Formula & Space group & Theory & Result \\
\hline
open-framework Si (Si24) & Cmcm & spline MEAM (force field) & volume of the conventional unit cell (24 atoms) 504.2 Å³ \\
LiI & Fm-3m & MACE-MPA-0+D3(BJ) (machine-learned potential) & cell volume 204.3 Å³; number of atoms in the cell 8 \\
NbMoS3Se & P3m1 & PBE+D3(BJ) & unit cell volume 111.2 Å³; number of formula units Z 1 \\
chloropyromorphite (Pb5(PO4)3Cl) & - & BLYP & cell volume V 696.8 Å³; number of formula units Z 2 \\
Ge2SnS3 & P-3m1 & PBEsol & unit-cell volume 123.0 Å³; number of formula units Z 1 \\
alpha-AlH3 & - & PBEsol & cell volume (hexagonal axes) 191.8 Å³; number of atoms in the cell 24 \\
CsZn4Bi3 & P4/mmm & LDA & volume of the unit cell (8 atoms) 221.6 Å³ \\
zinc-blende MgO & - & r2SCAN+rVV10 & cell volume 94.56 Å³; number of atoms in the cell 8; volume per atom 11.82 Å³ \\
CaBiF7 & P21 & r2SCAN & cell volume V (18 atoms) 287.8 Å³ \\
Ti2GaAl & Pmm2 & PET-OMat-S (machine-learned potential) & unit cell volume 191.9 Å³; number of formula units Z 3 \\
PrGaSe2 & Pm & MACE-MPA-0 (machine-learned potential) & volume of the unit cell 98.92 Å³; number of atoms in the cell 4 \\
Au2Si3Bi & C2/m & r2SCAN & conventional cell volume (96 atoms) 2057 Å³ \\